revTPSS gives Co3Sb in Pm-3m, no. 221 a volume of the conventional unit cell of 48.01 Å³ and a number of atoms in the cell of 4.

PET-OMat-S (machine-learned potential) predicts that BaLaAuGa in F-43m has a volume of the conventional unit cell (16 atoms) of 481.5 Å³ and a volume per atom of 30.10 Å³.